Calculated properties

## KLiMgBr4 [P2_1/m, #11]
r2SCAN+rVV10 results
unit cell volume (Z = 2): 412.0 Å³

## Zr2TiGaC [Cmcm]
PBEsol results
unit cell volume: 324.2 Å³
number of atoms in the cell: 20

## NiCo2Pt [P4/mmm]
LDA results
volume of the unit cell: 45.35 Å³
number of atoms in the cell: 4

## Pb7S2Se2Te3 [C2/m, #12]
r2SCAN0 results
volume of the unit cell (Z = 2): 857.8 Å³

## NbMo2WIr8Al4 [I4/mmm, #139]
PBEsol results
unit cell volume (Z = 2): 451.6 Å³
volume per atom: 14.11 Å³

## Hf3NbO8 [P4/mmm]
r2SCAN results
cell volume V: 127.9 Å³
number of atoms in the cell: 12
volume per atom: 10.66 Å³

## magnesium indium oxide [P2_1/m, #11]
PBEsol+D3(BJ) results
unit cell volume: 183.6 Å³
number of atoms in the cell: 14
volume per atom: 13.12 Å³

## LaTiO2S [P4/mmm]
LDA results
unit cell volume: 72.25 Å³
number of atoms in the cell: 5

## Heusler TmAu2In
r2SCAN results
unit cell volume (Z = 4): 325.4 Å³

## strontium metaphosphate [C2/m, #12]
PBEsol results
unit cell volume: 199.2 Å³
number of atoms in the cell: 18

## B1-MoN [Fm-3m]
PET-OMat-S (machine-learned potential) results
unit-cell volume (Z = 4): 81.74 Å³

## NaMnF4 [P2_1/c, #14]
r2SCAN results
conventional cell volume (Z = 2): 152.6 Å³

## Sr3Fe2O5F2 [I4/mmm, #139]
r2SCAN results
unit cell volume (24 atoms): 321.6 Å³

## B19 VPt [Pmma]
mBEEF results
unit cell volume (Z = 2): 54.66 Å³

## AlBN2 [Pmn2_1, #31]
LDA results
unit cell volume (8 atoms): 62.73 Å³
volume per atom: 7.841 Å³

## V2O [P-3m1, #164]
r2SCAN results
cell volume V (3 atoms): 31.17 Å³
volume per atom: 10.39 Å³

## C19H14NOPS [P-1, #2]
r2SCAN+rVV10 results
unit cell volume (Z = 2): 787.4 Å³

## Ta5W [Cmmm, #65]
PBEsol results
conventional cell volume: 207.3 Å³
number of atoms in the cell: 12

## ordered Ba0.5Sr0.5Ag2GeSi [Amm2, #38]
HSE12s results
unit cell volume (20 atoms): 437.6 Å³
volume per atom: 21.88 Å³

## rock salt yttrium monotelluride
r2SCAN results
cell volume V (8 atoms): 234.3 Å³

## monoclinic yttrium oxide
r2SCAN+rVV10 results
unit cell volume (Z = 6): 408.9 Å³

## SrMg2Sb2 [P-3m1]
r2SCAN results
unit cell volume: 151.9 Å³
number of atoms in the cell: 5

## sodium metavanadate [R3c, #161]
r2SCAN results
volume of the conventional unit cell (hexagonal axes): 321.0 Å³
number of formula units Z: 6

## MgO [Fm-3m]
LDA results
cell volume: 72.18 Å³
number of atoms in the cell: 8
volume per atom: 9.023 Å³